{"compound": "ZrPtSi", "space_group": "Pnma", "system": "holes", "method": "r2SCAN + spin-orbit coupling", "remark": "The undoped crystal's own electrons and holes change the coefficient by 10 μV/K or more up to 10²¹ per cm³ at 300 K, up to 10²¹ at 600 K and up to 10²¹ at 900 K, and the second set's often at heavier doping and lower temperature too. Those values, of which some even have their sign reversed, hang on the overlap, and on giving electrons and holes the same relaxation time. HSE06 gives these bands no gap", "Seebeck coefficient at 300 K and a carrier concentration of 1e+18 cm⁻³ [uV/K]": -14, "Seebeck coefficient at 300 K and a carrier concentration of 1e+19 cm⁻³ [uV/K]": -13, "Seebeck coefficient at 300 K and a carrier concentration of 1e+20 cm⁻³ [uV/K]": 3, "Seebeck coefficient at 300 K and a carrier concentration of 1e+21 cm⁻³ [uV/K]": 53}
{"compound": "Ti5As3", "space_group": "Pnma, #62", "method": "PBEsol", "plasma energy ħω_p [eV]": 1.6, "Fermi velocity v_F (rms) [×10⁶ m/s]": 0.15, "logarithmic average phonon frequency ω_log [meV]": 18, "root-mean-square phonon energy ħω_2 weighted by electron–phonon coupling [meV]": 21, "electron-phonon coupling constant λ times mean square phonon energy [meV²]": 280, "phonon energy at 50% of the integrated e-ph coupling strength λ [meV]": 18}